r²SCAN run on trigonal Nd₂O₉Ti₃ in P-3c1 finished: cell volume (28 atoms) = 341.9 Å³
r²SCAN+rVV10 run on monoclinic Cr₂NiS₄ in C2/m finished: unit-cell volume (Z = 2) = 225.0 Å³, volume per atom = 16.07 Å³
HSE run on W3Co3Al2 in R32 finished: unit cell volume (hexagonal axes) = 317.4 Å³, number of formula units Z = 3
GGA-PBEsol run on monoclinic Ca₂O₅W in C2 finished: unit cell volume = 237.9 Å³, number of atoms in the cell = 16